- C$_{8}$H$_{14}$O$_{12}$Zn in P$\bar{1}$, #2: r²SCAN+rVV10 electron effective mass 3.50 m_e
- ScAgSSe in R3m, #160: vdW-DF-cx electron effective mass 0.72 m_e
- CaAg$_{2}$F$_{4}$ in Cmmm, #65: DFT-r2SCAN electron effective mass 0.53 m_e
- GaS in R$\bar{3}$m, #166: HSE06+D3 electron effective mass 0.52 m_e